Computed values

rhombohedral Ba1 H6 Si1 (R-3m, #166)
functional: DFT-r2SCAN
magnetic moment per formula unit: 0.00 μB

rhombohedral As1 Bi1 Cr2 O6 (R3, #146)
functional: r²SCAN+U
total magnetic moment per formula unit: 0.00 μB